Simulation summary

Calculations on Ba3Sc4O9 (R-3) with r2SCAN meta-GGA yield an energy above the ground-state hull of 0.0 meV per atom, a cohesive energy Ec of 6.51 eV/atom and a crystallographic density Dx of 5.30 g/cc. With r²SCAN+rVV10, we obtain for FeIn2Te3Se (P1) an energy above the ground-state hull of 51 meV per atom, a cohesive energy Ec of 3.28 eV/atom, a crystallographic density Dx of 5.57 g/cc and a ΔHf (incl. SOC) of -0.354 eV/atom. Calculations on USnSe3 (P21/m) with r²SCAN+rVV10 yield an energy above the ground-state hull of 38 meV per atom, a cohesive energy Ec of 4.58 eV/atom and a crystallographic density Dx of 7.36 g/cc. With r²SCAN+U, we obtain for pyrochlore Hg2Mn2SF6 an energy above the ground-state hull of 0.0 meV per atom, a crystallographic density Dx of 6.54 g/cc and a ΔHf (incl. SOC) of -2.157 eV/atom. Calculations on YAlGeO5 (Pbam) with r2SCAN meta-GGA yield an energy above the ground-state hull of 0.0 meV per atom, a cohesive energy Ec of 6.24 eV/atom and a crystallographic density Dx of 5.27 g/cc. With r²SCAN+rVV10, we obtain for C16H24CoKO10 (R3) an energy above the ground-state hull of 235 meV per atom, a cohesive energy Ec of 4.56 eV/atom and a crystallographic density Dx of 1.52 g/cc. With r2SCAN meta-GGA, we obtain for BaCaZnSn (F-43m) an energy above the ground-state hull of 158 meV per atom, a cohesive energy Ec of 2.72 eV/atom, a crystallographic density Dx of 4.71 g/cc and a ΔHf (incl. SOC) of -0.504 eV/atom. With r²SCAN+U, we obtain for Ba4FePu3O12 (P-1) an energy above the ground-state hull of 46 meV per atom, a crystallographic density Dx of 7.96 g/cc and a ΔHf (incl. SOC) of -3.163 eV/atom. Calculations on C8H9BrO2 (Pnma) with r²SCAN+rVV10 yield an energy above the ground-state hull of 241 meV per atom, a cohesive energy Ec of 4.69 eV/atom and a crystallographic density Dx of 1.85 g/cc. Calculations on AuF (I41/amd) with r2SCAN meta-GGA yield an energy above the ground-state hull of 164 meV per atom, a cohesive energy Ec of 2.77 eV/atom, a crystallographic density Dx of 9.27 g/cc and a ΔHf (incl. SOC) of -0.600 eV/atom. Experimentally, SrBr2 (P4/n) has a cohesive energy of 3.83 eV per atom (heats of formation) and a density of 4.216 g/cm³ (tetragonal, 298 K). Calculations on alpha-SrBr2 with r²SCAN+rVV10 yield an energy above the ground-state hull of 0.0 meV per atom, a cohesive energy Ec of 4.06 eV/atom and a crystallographic density Dx of 4.33 g/cc. With r²SCAN+rVV10, we obtain for AgInSnTe4 (I-4) an energy above the ground-state hull of 5 meV per atom, a cohesive energy Ec of 3.03 eV/atom, a crystallographic density Dx of 5.93 g/cc and a ΔHf (incl. SOC) of -0.264 eV/atom.